Calculations on InPdPt2Sn2Y3 [Amm2] with r2SCAN meta-GGA yield a permittivity at 633 nm (ε1) of 3.7 and a permittivity at 633 nm (ε2) of 21.

Calculations on MgRh2Si2 [I4/mmm] with r2SCAN meta-GGA yield a permittivity at 633 nm (ε1) of 4.4 and a permittivity at 633 nm (ε2) of 21.

With r2SCAN meta-GGA, we obtain for AsS3Se2Th6 [C2/m] a permittivity at 633 nm (ε1) of -8.5 and a permittivity at 633 nm (ε2) of 5.6.

Calculations on MoNb6Pt [Pm-3] with r2SCAN meta-GGA yield a permittivity at 633 nm (ε1) of -12 and a permittivity at 633 nm (ε2) of 36.

Calculations on AlIr4Si3Y2 [P-4m2] with r2SCAN meta-GGA yield a permittivity at 633 nm (ε1) of -0.12 and a permittivity at 633 nm (ε2) of 16.

Calculations on MoTi2Zn [P4/mmm] with r2SCAN meta-GGA yield a permittivity at 633 nm (ε1) of 7.5 and a permittivity at 633 nm (ε2) of 22.

Calculations on Hf2NbTe2 [I4/mmm] with r2SCAN+rVV10 yield a permittivity at 633 nm (ε1) of 11 and a permittivity at 633 nm (ε2) of 11.

With r2SCAN meta-GGA, we obtain for Ba2NiSn3 [Fmmm] a permittivity at 633 nm (ε1) of 4.5 and a permittivity at 633 nm (ε2) of 11.

With r2SCAN meta-GGA, we obtain for Ni2SnTi2 [P42/mnm] a permittivity at 633 nm (ε1) of -1.8 and a permittivity at 633 nm (ε2) of 27.

Calculations on Co4Hf4Si7 [I4/mmm] with r2SCAN meta-GGA yield a permittivity at 633 nm (ε1) of 4.4 and a permittivity at 633 nm (ε2) of 17.

With r2SCAN+rVV10, we obtain for Te3Ti [Cmcm] a permittivity at 633 nm (ε1) of 9.1 and a permittivity at 633 nm (ε2) of 14.

Calculations on Mg8PtCu2 [C2/m] with r2SCAN meta-GGA yield a permittivity at 633 nm (ε1) of -21 and a permittivity at 633 nm (ε2) of 21.

Calculations on HfMgZn11 [C2/m] with r2SCAN meta-GGA yield a permittivity at 633 nm (ε1) of 5.0 and a permittivity at 633 nm (ε2) of 38.

With r2SCAN meta-GGA, we obtain for Al4Pd5Ta [P4/mmm] a permittivity at 633 nm (ε1) of -8.6 and a permittivity at 633 nm (ε2) of 8.6.

Calculations on AgTiZn4 [P6/mmm] with r2SCAN meta-GGA yield a permittivity at 633 nm (ε1) of 1.6 and a permittivity at 633 nm (ε2) of 14.

Calculations on NSr4Tl2 [I41/amd] with r2SCAN meta-GGA yield a permittivity at 633 nm (ε1) of -1.1 and a permittivity at 633 nm (ε2) of 18.

Calculations on Ge2Sb2TaTi [P4mm] with r2SCAN meta-GGA yield a permittivity at 633 nm (ε1) of 23 and a permittivity at 633 nm (ε2) of 21.

With r2SCAN meta-GGA, we obtain for BaGeZn [P63/mmc] a permittivity at 633 nm (ε1) of 1.2 and a permittivity at 633 nm (ε2) of 16.

Calculations on GaPt4Sr2Zn3 [P-4m2] with r2SCAN meta-GGA yield a permittivity at 633 nm (ε1) of -9.4 and a permittivity at 633 nm (ε2) of 18.

Calculations on Sr2Cu3AgSb4 [P-4m2] with r2SCAN meta-GGA yield a permittivity at 633 nm (ε1) of 11 and a permittivity at 633 nm (ε2) of 6.0.

Calculations on LaScZn [P4/nmm] with r2SCAN meta-GGA yield a permittivity at 633 nm (ε1) of -3.1 and a permittivity at 633 nm (ε2) of 22.

Calculations on Al2GaV [I4/mmm] with r2SCAN meta-GGA yield a permittivity at 633 nm (ε1) of 22 and a permittivity at 633 nm (ε2) of 26.

Calculations on AlLaNi2 [R-3m] with r2SCAN meta-GGA yield a permittivity at 633 nm (ε1) of -5.5 and a permittivity at 633 nm (ε2) of 17.

Calculations on Ti3NbIn2N2 [P3m1] with r2SCAN meta-GGA yield a permittivity at 633 nm (ε1) of 4.8 and a permittivity at 633 nm (ε2) of 24.

With r2SCAN meta-GGA, we obtain for GaNi2Y2 [C2/c] a permittivity at 633 nm (ε1) of -3.8 and a permittivity at 633 nm (ε2) of 18.

Calculations on La2Rh3IrSi4 [P-4m2] with r2SCAN meta-GGA yield a permittivity at 633 nm (ε1) of -0.05 and a permittivity at 633 nm (ε2) of 15.

Calculations on LaMg4Zn2 [P42/mnm] with r2SCAN meta-GGA yield a permittivity at 633 nm (ε1) of -20 and a permittivity at 633 nm (ε2) of 20.

With r2SCAN meta-GGA, we obtain for PdRhSe4Ti [Cm] a permittivity at 633 nm (ε1) of 1.6 and a permittivity at 633 nm (ε2) of 15.

With r2SCAN meta-GGA, we obtain for Ru6Ti5V [Immm] a permittivity at 633 nm (ε1) of 26 and a permittivity at 633 nm (ε2) of 38.

Calculations on CaPd6Y [P-6m2] with r2SCAN meta-GGA yield a permittivity at 633 nm (ε1) of 4.3 and a permittivity at 633 nm (ε2) of 13.

With r2SCAN meta-GGA, we obtain for Ca3Cu2Mg [C2/m] a permittivity at 633 nm (ε1) of -9.5 and a permittivity at 633 nm (ε2) of 7.2.

With r2SCAN meta-GGA, we obtain for ErRuGe [Pnma] a permittivity at 633 nm (ε1) of 2.0 and a permittivity at 633 nm (ε2) of 17.